DFT results

r2SCAN+rVV10 run on Pd(AsF₆)₂ in P1̄ finished: mean Pd spin moment together with the spin it induces in its surroundings = 2 Bohr magnetons